Mg3NbCo8 (P3m1), neutral Mg vacancy (next to 12 Co and 4 Mg), 36-atom cell
functional: PBEsol+DMFT
largest local d moment surviving at long times in the paramagnet: 0.636 μ_B
maximum instantaneous local moment of a d shell: 1.793 μ_B

TiHfBS (P63mc)
functional: PBEsol+DMFT
largest local d moment surviving at long times in the paramagnet: 0.096 μ_B
maximum instantaneous local moment of a d shell: 1.544 μ_B
quasiparticle mass renormalization: 1.077

SnAlV6 (Pm-3), neutral aluminum vacancy defect, 32-atom host supercell
functional: PBEsol+DMFT
largest local d moment surviving at long times in the paramagnet: 0.394 μ_B
maximum instantaneous local moment of a d shell: 1.959 μ_B

HfRh2As2 (P-3m1)
functional: PBEsol+DMFT
largest local d moment surviving at long times in the paramagnet: 0.048 μ_B
maximum instantaneous local moment of a d shell: 1.195 μ_B
quasiparticle mass renormalization: 1.072

Mn3Ta2Si (R-3m)
functional: PBEsol+DMFT
largest local d moment surviving at long times in the paramagnet: 1.010 μ_B
maximum instantaneous local moment of a d shell: 2.196 μ_B
quasiparticle mass renormalization: 2.179

Pt4Co2Ru2Fe (Cm)
functional: PBEsol+DMFT
largest local d moment surviving at long times in the paramagnet: 2.355 μ_B
maximum instantaneous local moment of a d shell: 2.708 μ_B

NbZr3Hf2N6 (P-6m2)
functional: PBEsol+DMFT
largest local d moment surviving at long times in the paramagnet: 0.065 μ_B
maximum instantaneous local moment of a d shell: 1.581 μ_B
quasiparticle mass renormalization: 1.011

CuAg4Co3 (P2/m), (001) in-plane biaxial strain of +1%
functional: PBEsol+DMFT
largest local d moment surviving at long times in the paramagnet: 1.567 μ_B
maximum instantaneous local moment of a d shell: 1.826 μ_B

InCoSc3 (P63/mmc), -0.8% uniaxial deformation along [1-100]
functional: PBEsol+DMFT
largest local d moment surviving at long times in the paramagnet: 0.069 μ_B
maximum instantaneous local moment of a d shell: 1.369 μ_B
quasiparticle mass renormalization: 1.024

VScB4 (P6/mmm)
functional: PBEsol+DMFT
largest local d moment surviving at long times in the paramagnet: 0.049 μ_B
maximum instantaneous local moment of a d shell: 1.766 μ_B
quasiparticle mass renormalization: 1.112

MnBiO4 (Cmmm), Cd substituting for Mn, 1 in 4
functional: PBEsol+DMFT
largest local d moment surviving at long times in the paramagnet: 3.429 μ_B
maximum instantaneous local moment of a d shell: 3.590 μ_B

Ga9Mn3Y (C2/m)
functional: PBEsol+DMFT
largest local d moment surviving at long times in the paramagnet: 1.612 μ_B
maximum instantaneous local moment of a d shell: 2.453 μ_B
quasiparticle mass renormalization: 2.726

GaCuPdO4 (Imma), neutral gallium vacancy defect, 28-atom host supercell
functional: PBEsol+DMFT
largest local d moment surviving at long times in the paramagnet: 0.938 μ_B
maximum instantaneous local moment of a d shell: 1.123 μ_B

MoTi2S4Se2 (P3m1)
functional: PBEsol+DMFT
largest local d moment surviving at long times in the paramagnet: 0.071 μ_B
maximum instantaneous local moment of a d shell: 1.458 μ_B
quasiparticle mass renormalization: 1.070

kesterite copper zinc germanium sulfide, manganese substitutional on copper (site 1 of 2), 1/8 substitution
functional: PBEsol+DMFT
largest local d moment surviving at long times in the paramagnet: 4.722 μ_B
maximum instantaneous local moment of a d shell: 4.753 μ_B

In2PdCa, (001) film, thickness ~8 Å, Al replacing the outermost In atoms
functional: PBEsol+DMFT
largest local d moment surviving at long times in the paramagnet: 0.013 μ_B
maximum instantaneous local moment of a d shell: 0.628 μ_B
quasiparticle mass renormalization: 1.002